Computed values

At the DFT-r2SCAN level, CoNi6Cu2 [P-6m2] shows a volume-normalized absorption cross section of a small nanosphere in water (400–700 nm) of 15 μm²/μm³ and a volume-normalized absorption cross section of a small nanosphere in water (700–1350 nm) of 3.7 μm²/μm³.
According to DFT-r2SCAN, SrLaNi2Sb2 [P-3m1] has an absolute value of eQV_zz/h at the lanthanum nucleus of 15.9 MHz, a position of the highest-frequency peak in the lanthanum NQR spectrum of 3.40 MHz, a principal EFG component Vzz at the Ni site of 1.63 ×10²¹ V/m², a nickel electric field gradient (EFG) asymmetry parameter of 0.00, an absolute value of eQV_zz/h at the nickel nucleus of 6.39 MHz and a position of the highest-frequency peak in the nickel NQR spectrum of 3.19 MHz.